First-principles data

DFT-r2SCAN predicts that RhPt3Zn4 (P4/mmm, #123) has a Fermi-level density of states of 0.19 per eV per atom.

DFT-r2SCAN predicts that CrFe2Zn (Cmm2, #35) has a Fermi-level density of states of 0.56 per eV per atom.

DFT-r2SCAN gives V2Co2Ir2ZnAl (P-4m2, #115) a Fermi-level density of states of 0.71 per eV per atom.

DFT-r2SCAN predicts that PdAsS (P2_13, #198) has a Fermi-level density of states of 0.48 per eV per atom.

DFT-r2SCAN predicts that La2CePt3Sn3 (Amm2) has a Fermi-level density of states of 0.27 per eV per atom.

DFT-r2SCAN predicts that SmIr2B2 (Fddd, #70) has a Fermi-level density of states of 0.40 per eV per atom.

DFT-r2SCAN gives Ru6ZnSi5 (Immm, #71) a Fermi-level density of states of 0.21 per eV per atom.

DFT-r2SCAN predicts that InCr2S4 (Fd-3m, #227) has a Fermi-level density of states of 0.31 per eV per atom.

DFT-r2SCAN predicts that YCuGa3 (I-4m2) has a Fermi-level density of states of 0.19 per eV per atom.

DFT-r2SCAN gives Mn3Pd4Ge (I4/mmm, #139) a Fermi-level density of states of 0.31 per eV per atom.

DFT-r2SCAN gives Y6Au2S (P21/c) a Fermi-level density of states of 0.77 per eV per atom.

DFT-r2SCAN predicts that Nb4Ru4Ir5 (I4/m, #87) has a Fermi-level density of states of 0.55 per eV per atom.

DFT-r2SCAN gives Mo8Cr (I4/mmm) a Fermi-level density of states of 0.45 per eV per atom.

DFT-r2SCAN predicts that Ti5WIn2 (I4/mmm) has a Fermi-level density of states of 0.56 per eV per atom.

DFT-r2SCAN gives YNiCuIn (F-43m) a Fermi-level density of states of 0.64 per eV per atom.

DFT-r2SCAN gives ordered SrRh2Sn0.5Ge1.5 (P-4m2, #115) a Fermi-level density of states of 0.46 per eV per atom.